DFT results

Q: What does r2SCAN with HSE06 band edges give for an Al-on-Mg substitution (Al_Mg) in Ge1 Mg6 O8 in Fm-3m, cubic (remark: further charges may be stable)?
A: The no. of unpaired electrons for defect charge +1 is 0.00 and the no. of unpaired electrons for defect charge 0 is 1.

Task: estimate the r2SCAN result for N vacancy in beta-Si3N4 in P63/m.
Answer: (3+/+) thermodynamic transition level above the valence band edge -0.11 eV, (+/0) thermodynamic transition level above the valence band edge 2.21 eV, (0/-) thermodynamic transition level above the valence band edge 2.47 eV, (-/2-) thermodynamic transition level above the valence band edge 4.34 eV and (2-/3-) thermodynamic transition level above the valence band edge 4.84 eV

Q: What does mBEEF give for Ga2 In1 N4 Y1 in P3m1, trigonal?
A: The calculated band-gap energy is 1.15 eV.

Task: estimate the r2SCAN result for scheelite hafnium germanate (absolute temperature 300 K).
Answer: median phonon MFP for thermal transport 57 nm, median speed of heat-carrying phonons 3.2 km/s and median relaxation time τ of the heat carriers 16 ps

Q: What does M06-SX give for Ga1 I4 Na1 in I-4, tetragonal?
A: The calculated band-gap energy is 4.26 eV.

Q: What does r2SCAN shifted to the HSE06 gap give for H1 Na1 O7 Se2 Zn2 in Pnma, orthorhombic?
A: The optical absorption edge at 1 μm⁻¹ (direct transitions only) is 5.91 eV, the calculated absorption onset relative to the band gap is 0.22 eV, the optical absorption edge at 10 μm⁻¹ (direct transitions only) is 6.10 eV, the absorption coefficient at 589 nm from direct transitions is 0.00 per μm and the theoretical maximum power conversion efficiency of a 0.5 μm thick solar cell from direct absorption is 0.0 %.

Task: estimate the r2SCAN result for Sr2ZnMoO6 in I4/m.
Answer: calculated band gap volume deformation potential 2.03 eV and band gap pressure coefficient -13.6 meV per GPa

Task: estimate the r2SCAN result for Ga2 Mn1 Si3 in P-4m2, tetragonal (remark: the magnetic order is undecided).
Answer: maximum on-site magnetic moment 3.29 μ_B, μ_0M_s 0.07 T, magnitude of the spin polarisation P at the Fermi energy 1 % and energy advantage of parallel spin alignment over the best alternative arrangement -20 meV per magnetic atom

Q: What does r2SCAN+rVV10 give for a La4Ti3O12(01-12) (R-3)/MoS2(0001) (R3m) junction, fit 2?
A: The work of separation per unit area is 0.456 J m⁻², the shortest distance across the interface is 2.99 Å and the interface dipole is -0.403 eV.

Q: What does r2SCAN give for LaCoH6 in R-3m (-1.5% biaxial strain in the (0001) plane, other dimensions held)?
A: The ε(0) is 22.9.

Task: estimate the WC result for Cd3 S3 Sn1 Te1 in Amm2, orthorhombic (in the Pb3SnS3Te lattice).
Answer: density of states N(E) averaged over approximately EF ± 0.2 eV 0.070 states/eV per atom

Q: What does BLYP+D3(BJ) give for CsSr2O6I in R3?
A: The conduction-band effective mass is 0.83 mₑ.

Q: What does r2SCAN give for Hf2 Pd4 Sb4 Zr1 in I-42m, tetragonal?
A: The Zr quadrupolar coupling magnitude is 7.77 MHz and the position of the highest-frequency peak in the zirconium NQR spectrum is 2.33 MHz.

Task: estimate the r2SCAN result for NH4Y(SO4)2·H2O in P21/c, monoclinic.
Answer: NN H–O separation 0.97 Å, NN N–H separation 1.02 Å, NN S–O separation 1.46 Å and NN Y–O separation 2.29 Å

Task: estimate the r2SCAN+rVV10 result for Ba2 Br1 Cu1 O2 in R-3m, rhombohedral.
Answer: barium 5p occupation number per atom 5.9, occupied Ba 5p band center relative to the valence band maximum -11.83 eV, copper 3d occupation number per atom 9.5, occupied Cu 3d band center relative to the valence band maximum -1.39 eV, oxygen 2p occupation number per atom 5.3 and occupied O 2p band center relative to the valence band maximum -2.52 eV

Task: estimate the r2SCAN+rVV10 result for C5H5BF3NO in P-1, triclinic.
Answer: conduction-band effective mass 4.00 mₑ

Task: estimate the r2SCAN result for Al1 As1 Cu1 O1 in P4/nmm, tetragonal.
Answer: lightness in the CIE L*a*b* color space 78, CIE a* -3, CIELAB b* -4 and chroma C* 5

Task: estimate the r2SCAN result for Ni3 Sc2 Zn4 in Fmmm, orthorhombic.
Answer: optical dielectric constant (real part, 633 nm) -11 and imaginary part of the dielectric function at 633 nm 22

Task: estimate the r2SCAN result for ZrRhAu2 in P4/nmm.
Answer: wavelength of the dip in R(λ) 650 nm and reflectivity at the dip 47 %

Q: What does r2SCAN+rVV10 with HSE06 band edges give for HfS3/PtSTe bilayer?
A: The conduction band lineup (HfS3 measured from PtSTe) is -0.836 eV.

Q: What does r2SCAN give for H as an interstitial at the interface of CoSi2(110) on Si(110) (1.59×10¹⁴ per cm²) (remark: an idealized interface; this method failed its lab check)?
A: The n-SBH shift relative to the undoped interface is 0.08 eV.

Task: estimate the r2SCAN result for langasite-type La3Ga5SnO14.
Answer: frequency of the strongest Raman-active phonon 567 cm-1, Raman peak area percent (strongest line) 11, scattering efficiency of the strongest Raman-active phonon 37 ×10⁻⁹ per cm per sr, sum of the scattering efficiencies of all Raman lines 340 ×10⁻⁹ per cm per sr and Tr(ε∞)/3 3.80

Q: What does r2SCAN+rVV10 with HSE06 band edges give for a Sb-on-Sn substitution (Sb_Sn) in 1T-tin(IV) sulfide (Δμ at the growth limit of lowest defect ΔHf)?
A: The defect formation energy of the +1 charge state for EF at the valence band edge is -0.97 eV, the defect formation energy of the 0 charge state for EF at the valence band edge is 0.47 eV and the defect formation energy of the -1 charge state for EF at the valence band edge is 2.29 eV.

Task: estimate the r2SCAN result for SrCa3Pt in Cm.
Answer: average partial charge on strontium by Bader partitioning 0.86 e, average partial charge on calcium by Bader partitioning 0.69 e and average partial charge on platinum by Bader partitioning -2.92 e

Q: What does r2SCAN+SOC give for a Pb-on-Sr substitution (Pb_Sr) in Ca1 In1 N1 Sr2 in P4/mmm, tetragonal (1/16 substitution)?
A: The density of states N(E) averaged over approximately EF ± 0.4 eV is 0.727 states/eV per atom.

Task: estimate the r2SCAN result for YMg5Cu2 in Immm.
Answer: resistivity × MFP, worst axis 11.7 ×10⁻¹⁶ Ω m²

Task: estimate the r2SCAN+rVV10 result for Ag2CuPTe4 in I-4 (remark: without LO-TO splitting).
Answer: ω_max(Γ) 307 cm-1

Q: What does HSE06 give for rhombohedral BiAlO3?
A: The calculated minimum direct band gap is 4.08 eV and the calculated E_gap with SO coupling is 3.61 eV.

Task: estimate the HSE06 result for CsCl-type cobalt monosilicide (biaxially strained by -2.25% in the (001) plane, cell otherwise fixed).
Answer: lowest ω_opt(Γ) (< 0 if imaginary) 311.6 cm-1

Task: estimate the r2SCAN result for the (310) surface plane of silver hollandite (AgMn4O8) (top layer O, then 2 O).
Answer: surface formation energy 0.75 J m⁻²

Q: What does r2SCAN give for SrNiRhGe2 in P4/nmm?
A: The ε″ (interband, 3 eV) is 9.3 and the ε″ (interband, 5 eV) is 7.3.

Q: What does r2SCAN+rVV10 give for a Co(0001) (P63/mmc)/ZnGeO3(0001) (R-3) junction?
A: The shortest distance across the interface is 2.55 Å and the interface dipole is 0.34 eV.